Ti4ZnInC2 (space group P-6m2, no. 187) by DFT-r2SCAN => mean interband ε2 from 800 to 2500 nm 27
Bi3SbTe2 (space group C2/c, no. 15), (110) slab by r2SCAN+rVV10 => surface energy 0.28 J/m²